Simulation summary

- hexagonal perovskite Ba5Ta4O15, Va_{Ba} center, site 1a at 0 0 0, in the growth that favours it most: r²SCAN with HSE06 band edges E_form at the VBM (q = +2) 3.03 eV, E_form at the VBM (q = -1) 4.39 eV, E_form at the VBM (q = -2) 5.38 eV
- ordered Mg0.5Zn0.5O [Pna2_1, No. 33], (010)-oriented surface, top layer MgZnO2, then MgZnO2, pattern: 1 of 2 that end so: r²SCAN energy of occupied surface states above the valence band maximum 0.18 eV, mean in-plane tensile surface stress -0.4 N/m
- LaYAu2Ga2 [P-3m1, No. 164]: r²SCAN resistivity × MFP, worst axis 21.2 ×10⁻¹⁶ Ω m²
- K2Pt(OH)6 [P-3, No. 147]: r²SCAN+rVV10 m*_DOS (electrons) 5.7 mₑ, CB effective density of states at room temperature 3.4e+20 cm^-3, splitting between the lowest and second-lowest conduction bands 0.00 eV, effective mass of holes 4.6 mₑ, hole density-of-states effective mass 9.0 mₑ, Nv at room temperature 6.8e+20 cm^-3
- wurtzite zinc monosulfide [P6_3mc, No. 186]: r²SCAN axial strain εa (%) at a volume strain of 1% 0.34, percent c-axis strain at 1% volumetric strain 0.32
- ordered Sr0.5Ca0.5RhSi [P4mm, No. 99]: r²SCAN resistivity × MFP, worst axis 21.6 ×10⁻¹⁶ Ω m²
- ZrW2 (100) on MnSe (100): r²SCAN+rVV10 smallest cross-interface atomic separation 2.64 Å, interface dipole barrier 0.27 eV
- Pd5In3 in contact with AlN (0001): r²SCAN specific interfacial energy 2.11 J/m^2
- EuFe2Br8 [C2/m, No. 12]: r²SCAN+U mean atomic spin moment of europium including its induced spin density 6.91 μ_B, mean atomic spin moment of iron including its induced spin density 4.94 μ_B
- ordered ZnSe0.5Te0.5 [P3m1, No. 156], at 0.5 GPa: r²SCAN lowest q = 0 optical phonon frequency ν_opt (minus sign if imaginary) 28.80 cm-1
- Fr4AmO5 [C2, No. 5]: r²SCAN americium 6d occupation number per atom 1.7, VBM-referenced center of mass of the occupied Am 6d partial DOS -3.12 eV, americium 5f occupation number per atom 5.8, VBM-referenced center of mass of the occupied Am 5f partial DOS -1.89 eV, oxygen 2p occupation number per atom 4.8, VBM-referenced center of mass of the occupied O 2p partial DOS -2.12 eV
- Y3RuSi3 [C2/m, No. 12]: r²SCAN average net Bader charge per Y atom 1.56 e, average net Bader charge per Ru atom -1.31 e, average net Bader charge per Si atom -1.12 e
- NdP3O9·3H2O [P-6, No. 174]: r²SCAN shifted to the HSE06 gap index of refraction at 589 nm for light polarized perpendicular to the c-axis 1.57, real part of the refractive index for E ∥ c at 589 nm 1.62
- AgInTeSe [I2_12_12_1, No. 24]: r²SCAN+rVV10 and r²SCAN Fröhlich coupling constant α for electrons 0.165, electron polaron binding energy Ep 3.5 meV, electron effective mass including polaronic renormalisation 0.063 mₑ, dimensionless Fröhlich hole–phonon coupling constant 0.397, binding energy of the hole polaron 8.4 meV, averaged LO-phonon energy ELO 21 meV
- Cd3Zn3S4Te2 [P3m1, No. 156]: HSE06 calculated maximum bandgap in the neighbourhood of the Fermi energy 1.345 eV, calculated highest occupied to lowest unoccupied eigenvalue gap 1.345 eV
- VNi4P2 [P4_2/mnm, No. 136]: r²SCAN average net Bader charge per V atom 1.27 e, average net Bader charge per Ni atom -0.01 e, average net Bader charge per P atom -0.62 e
- rock-salt zirconium(IV) carbide [Fm-3m, No. 225]: LDA (remark: without LO-TO splitting) highest optical phonon frequency at Γ 456 cm-1 [lab value: zone-centre TO phonon 13 THz (zone-centre optical mode, TO and LO not distinguished)]
- MgScZn4 [Pmmm, No. 47]: HSE06 cell volume per atom 17.4 Å^3/atom
- Ba2AlNbO6 (barium aluminum niobate) [Fm-3m, No. 225], +2% biaxial strain in the (111) plane, other dimensions held: LAK calculated minimum vertical band gap 3.540 eV
- MgS (100) on AuI (001): r²SCAN+rVV10 ideal work of separation (W_sep) 0.238 J/m^2, smallest cross-interface atomic separation 3.55 Å, interface dipole barrier -0.0238 eV
- LiZrP [I4/mmm, No. 139]: r²SCAN CIE 1976 lightness 73, colour parameter a* 0.00, b* 7, C* (CIELAB color) 7
- Zr6RhAs2 [P-62m]: r²SCAN density of electronic states at εF 0.75 per eV per atom
- SiS2 [Pna21], (100) surface, 11.7 Å film: HSE06 VBM depth below vacuum 6.97 eV
- AgCuSc2O4 [P-6m2, No. 187]: r²SCAN convex hull distance ΔE_hull 59 meV/atom, cohesive energy 5.82 eV per atom, theoretical density 5.10 g cm⁻³